Calculated properties

## BeNiPdO4 [Imma]
r2SCAN+U results
AFM–PM transition temperature TN: 19 K
mean-field estimate of the ordering temperature: 35 K
Weiss constant θ: -6.5 K
magnon energy bandwidth: 18 meV
fastest spin-wave speed: 3.3 km s⁻¹

## monoclinic manganese gallium chloride MnGa₂Cl₈ [C2/m]
r2SCAN+U+rVV10 results
AFM–PM transition temperature TN: 1.4 K
mean-field estimate of the ordering temperature: 2.1 K
Weiss constant θ: -2.1 K
magnon energy bandwidth: 0.22 meV
fastest spin-wave speed: 0.15 km s⁻¹
slowest magnon speed: 0.08 km s⁻¹